Computed values

Hf2FeRu (space group P4/mmm) | DFT (r2SCAN) | reflectivity (450 nm) 51 % | reflectivity (550 nm) 48 % | reflectivity (633 nm) 48 % | reflectivity (650 nm) 47 %
KCeS2 (space group R-3m) | r2SCAN+rVV10 | absolute value of eQV_zz/h at the sulfur nucleus 0.513 MHz | maximum sulfur nuclear quadrupole resonance (NQR) frequency 0.256 MHz
Ba2Pt4ZnGa3 (space group P-4m2) | DFT (r2SCAN) | ε_2 at 3 eV excluding the intraband (Drude) term 8.6 | ε_2 at 5 eV excluding the intraband (Drude) term 5.1
Ti6Al2C (space group P4/mmm) | PET-MAD-S 1.6 (machine-learned potential) | frequency of the lowest Γ-point optical mode (negative values denote imaginary frequencies) 165.8 1/cm
Si in place of Ga at the interface of ErAs(001) on GaAs(001), ending in As, 1.56×10¹⁴ per cm² | DFT (r2SCAN) (remark: a nearly equal site gives another shift; a lone dopant may differ; an idealized interface; this method failed its lab check on Si and Ge) | substitutional impurity energy on the gallium site in the bulk region of GaAs, referenced to the principal interface site 1.03 eV | ΔE (replacing Ga in GaAs atomic layer 6, with respect to the main interface site) 0.58 eV | ΔE vs. main interface site (Ga site, GaAs atomic layer 4) 0.09 eV | energy for Ga-site substitution in the second GaAs atomic layer with respect to the main interfacial site 0.00 eV
BaVSbO6 (space group P312) | r2SCAN+D3(BJ) | CBM effective mass 1.09 mₑ
CoPt3Cu (space group R3m) | DFT (r2SCAN) (remark: the magnetic order is undecided) | net spin moment 0.55 μ_B/atom
indium(II) sulfide (space group I4/mmm), (211)-oriented surface, outermost layer S, subsurface In, from the bulk band edges | hybrid DFT (HSE06) | E_vac − E_VBM 4.90 eV